Calculated properties

formula & symmetry & case & theory & remark & calculated band gap [eV] \\
\hline
Sc$_{2}$Ag$_{2}$Cu$_{2}$CdIn & P$\bar{4}$m2, #115 & - & hybrid DFT (HSE06) & - & 0.00 \\
Ba$_{4}$Hf$_{3}$S$_{10}$ & I4/mmm, #139 & sheared by +1.2% between the [100] and [001] axes & hybrid DFT (HSE06) & - & 1.42 \\
SiS2 & P42/nmc & - & DFT (LDA) & - & 1.30 \\
NiMn$_{2}$N$_{2}$ & C2/m, #12 & - & hybrid DFT (HSE06) & - & 0.00 \\
Y2AlN3 & Pnma & - & hybrid DFT (HSE06) & - & 2.12 \\
MgZn$_{2}$CrN$_{4}$ & Pmn2$_{1}$, #31 & - & hybrid DFT (HSE06) & - & 2.23 \\
BaMgAg$_{2}$Al & I$\bar{4}$m2, #119 & - & LAK & - & 0.00 \\
HfPd$_{6}$Zn$_{5}$ & Cmmm, #65 & (010) face, 18.1 Å thick layer & hybrid DFT (HSE06) & - & 0.00 \\
HgIn$_{4}$As$_{4}$Se & R3m, #160 & (11$\bar{2}$0) face, 8.6 Å thick layer & HISS & - & 1.74 \\
MgInGa$_{4}$S$_{8}$ & F$\bar{4}$3m, #216 & uniaxial strain ε = -1% along [111] & DFT (r2SCAN) & - & 0.00 \\
C$_{4}$H$_{12}$CuN$_{2}$O$_{4}$ & P2$_{1}$/c, #14 & under 0.5 GPa pressure & HSE06+D3 & - & 3.90 \\
BeAl$_{2}$TeSe$_{3}$ & P1, #1 & - & hybrid DFT (HSE06) & - & 2.73 \\
C$_{4}$H$_{4}$Li$_{2}$O$_{6}$ & Cc, #9 & - & r²SCAN+rVV10 & - & 4.92 \\
SrPtP$_{2}$ & P2/m, #10 & - & hybrid DFT (HSE06) & - & 0.00 \\
HgGaBr$_{4}$ & P$\bar{1}$, #2 & - & GW (G0W0 from PBE) & - & 4.15 \\
La4Cr4SeS & C2/m & - & hybrid DFT (HSE06) & not the ground state; doubtful & 0.00 \\
Ba$_{2}$SrNpO$_{6}$ & P2$_{1}$/c, #14 & - & r²SCAN+U & - & 3.13 \\
C$_{6}$H$_{4}$ClNO$_{2}$ & P$\bar{1}$, #2 & under 1.5 GPa pressure & rVV10 & - & 3.06 \\
Tl3SbBr6 & P42/m & - & hybrid DFT (HSE06) & - & 2.63 \\
K$_{2}$PbZr$_{3}$O$_{8}$ & R3m, #160 & - & DFT (r2SCAN) & - & 3.95 \\
HeLu$_{2}$Hf$_{2}$O$_{7}$ & Fd$\bar{3}$m, #227 & - & DD-r²SCANH with spin-orbit coupling & - & 7.38 \\
Lu$_{2}$S$_{2}$Te & P$\bar{3}$m1, #164 & - & hybrid DFT (HSE06) & - & 2.18 \\
ScOF & F$\bar{4}$3m, #216 & - & OFR2 & - & 4.82 \\
Zn$_{5}$HgS$_{6}$ & P1, #1 & - & hybrid DFT (HSE06) & - & 2.11 \\
Cu$_{0.25}$Ag$_{0.75}$GaTe$_{2}$ & I$\bar{4}$2d, #122 & substitutionally disordered alloy & hybrid DFT (HSE06) & - & 1.24 \\
AlSe & P6$_{3}$mc, #186 & ultrathin sheet, 4L & r²SCAN+D3(BJ) & - & 1.64 \\
SrSnSO$_{6}$ & P312, #149 & - & DSH & - & 6.60 \\
Bi$_{2}$ZnMnO$_{6}$ & R3, #146 & - & hybrid DFT (HSE06) & - & 2.56 \\
BaAu$_{2}$Si & I$\bar{4}$2d, #122 & - & hybrid DFT (HSE06) & - & 0.00 \\
half-Heusler TiPtSn & F-43m & - & r²SCANh & - & 1.48 \\
Nb$_{10}$FeCo & I4/mmm, #139 & - & HSEsol & - & 0.00 \\
CaMg$_{5}$Se$_{6}$ & Cm, #8 & - & hybrid DFT (HSE06) & - & 3.62 \\